Computed values

## K3CeF6 (P2_1/c, monoclinic)
r2SCAN+U results
volume of the unit cell (20 atoms): 391.0 Å³
volume per atom: 19.55 Å³

## monoclinic yttrium orthoniobate
MACE-MPA-0 (machine-learned potential) results
volume of the unit cell (Z = 4): 308.8 Å³

## In2Ga3P4Sb (Cm, monoclinic)
PET-OMat-S (machine-learned potential) results
cell volume V: 492.0 Å³
number of atoms in the cell: 20
volume per atom: 24.60 Å³

## Ba2PtTe (Fm-3m)
r2SCAN results
volume of the conventional unit cell (Z = 4): 532.8 Å³
volume per atom: 33.30 Å³

## germanium (Ge) (Cmcm, orthorhombic)
PBE results
unit cell volume: 626.4 Å³
number of atoms in the cell: 24

## magnesium selenate (MgSeO4) (Cmcm, orthorhombic)
r2SCAN+U+rVV10 results
unit cell volume (Z = 4): 284.6 Å³

## BaSrZr2O6 (R3m, rhombohedral)
MACE-MPA-0 (machine-learned potential) results
cell volume (hexagonal axes): 454.1 Å³
number of formula units Z: 3

## TiRhCu2Ni2 (Imm2, orthorhombic)
HISS results
volume of the unit cell: 144.9 Å³
number of atoms in the cell: 12